First-principles data

We ran DFT-r2SCAN on the 99Ru Mössbauer spectrum of Sc2RuZn in P4/mmm and found that its isomeric shift of ruthenium referred to Ru metal is -0.03 mm/s, its Ru Mössbauer quadrupole coupling constant e²qQ is 0.46 mm/s, its Vzz at the Ru nucleus is 5.89 ×10²¹ V/m² and its ηQ(Ru) is 0.00.
When the 99Ru Mössbauer spectrum of CuRu2Sc4 in R-3m is calculated with DFT-r2SCAN, the isomeric shift of ruthenium referred to Ru metal is 0.29 mm/s, the Ru Mössbauer quadrupole coupling constant e²qQ is 0.10 mm/s, the Vzz at the Ru nucleus is 1.28 ×10²¹ V/m² and the ηQ(Ru) is 0.00.
We ran DFT-r2SCAN on the 99Ru Mössbauer spectrum of Ru3ZrB in Pm-3m and found that its isomeric shift of ruthenium referred to Ru metal is -0.17 mm/s, its Ru Mössbauer quadrupole coupling constant e²qQ is -0.73 mm/s, its Vzz at the Ru nucleus is -9.37 ×10²¹ V/m² and its ηQ(Ru) is 0.00.
We ran DFT-r2SCAN on the 99Ru Mössbauer spectrum of AlRuSc6 in I4/mmm and found that its isomeric shift of ruthenium referred to Ru metal is 0.06 mm/s, its Ru Mössbauer quadrupole coupling constant e²qQ is 0.13 mm/s, its Vzz at the Ru nucleus is 1.69 ×10²¹ V/m² and its ηQ(Ru) is 0.20.
When the 99Ru Mössbauer spectrum of ZnRuCr in I4mm is calculated with DFT-r2SCAN, the isomeric shift of ruthenium referred to Ru metal is -0.21 mm/s, the Ru Mössbauer quadrupole coupling constant e²qQ is -0.36 mm/s, the Vzz at the Ru nucleus is -4.68 ×10²¹ V/m² and the ηQ(Ru) is 0.00.
We ran DFT-r2SCAN on the 99Ru Mössbauer spectrum of ThRu3Si2 in P6/mmm and found that its isomeric shift of ruthenium referred to Ru metal is -0.29 mm/s, its Ru Mössbauer quadrupole coupling constant e²qQ is 0.62 mm/s, its Vzz at the Ru nucleus is 7.95 ×10²¹ V/m² and its ηQ(Ru) is 0.14.
When the 99Ru Mössbauer spectrum of Y2RuZn2 in Immm is calculated with DFT-r2SCAN, the isomeric shift of ruthenium referred to Ru metal is -0.18 mm/s, the Ru Mössbauer quadrupole coupling constant e²qQ is -0.97 mm/s, the Vzz at the Ru nucleus is -12.5 ×10²¹ V/m² and the ηQ(Ru) is 0.40.
When the 99Ru Mössbauer spectrum of RuMn2Ba3O9 in R3m is calculated with DFT-r2SCAN, the isomeric shift of ruthenium referred to Ru metal is -0.26 mm/s, the Ru Mössbauer quadrupole coupling constant e²qQ is 1.33 mm/s, the Vzz at the Ru nucleus is 17.1 ×10²¹ V/m² and the ηQ(Ru) is 0.28.